Calculated properties

Crystal, Symmetry, Method, Remark, B/G ratio, Speed of sound (longitudinal) [km s⁻¹], S-wave velocity VS [km s⁻¹], Average speed of sound [km s⁻¹], TD [K], κ_min [W/(m·K)]
Pr2Rh3Si, "R-3m, #166", r2SCAN, "metallic, and in good metals electrons carry most of the heat", 3.12, 4.65, 2.20, 2.48, 280, 0.72